r2SCAN-L predicts that tetragonal IrPdSrGe₂ (space group #119) has a cell volume V (10 atoms) of 197.9 Å³. SevenNet-l3i5 (machine-learned potential) gives tetragonal Nb₂Ta₂HfN₅ (space group #107) a cell volume V (Z = 2) of 223.4 Å³. PBE+D3(BJ) predicts that trigonal Ga₂In₂Se₃Te (space group #156) has a cell volume V (8 atoms) of 226.1 Å³ and a volume per atom of 28.26 Å³. r2SCAN gives monoclinic AlNi₂NaO₆ (space group #12) a cell volume V (20 atoms) of 225.6 Å³. r2SCAN gives SC16 GaAs (space group #205) a cell volume V of 337.3 Å³, a number of formula units Z of 8 and a volume per atom of 21.08 Å³. PET-MAD-S 1.6 (machine-learned potential) gives hexagonal NbZr₃B₈ (space group #191) a cell volume V of 120.2 Å³ and a number of atoms in the cell of 12. PBE+D3(BJ) predicts that rhombohedral CdCl₂ (space group #166) has a cell volume V (hexagonal axes) of 225.1 Å³ and a number of formula units Z of 3. r2SCAN predicts that triclinic Sc₂₃AgSe₂₄S₂₄ (space group #1) has a cell volume V of 1560 Å³, a number of formula units Z of 1 and a volume per atom of 21.66 Å³.